Task: estimate the HSE06 hybrid DFT result for LiCrSnCl6 (P-31c).
Answer: maximum absolute local magnetic moment on Cr (atomic-sphere integration) 2.78 Bohr magnetons

Task: estimate the HSE06 hybrid DFT result for CrAlRbF6 (Imma).
Answer: maximum absolute local magnetic moment on Cr (atomic-sphere integration) 3.15 Bohr magnetons

Task: estimate the HSE06 hybrid DFT result for Pa2Rb3Se5Cl2 (I4/mmm).
Answer: maximum absolute local magnetic moment on Pa (atomic-sphere integration) 0.51 Bohr magnetons

Task: estimate the HSE06 hybrid DFT result for PaCeN2 (R-3m).
Answer: maximum absolute local magnetic moment on Ce (atomic-sphere integration) 0.90 Bohr magnetons